With r²SCAN, we obtain for Rh/AlGaN₂ (0001) an interface energy of 1.10 J m⁻². Calculations on the (001) facet of CoNi₃ in Pmmm (terminated by a half layer of Ni over Ni and Co) with r²SCAN yield a mean tensile surface stress (τ_11 + τ_22)/2 of 2.1 N/m.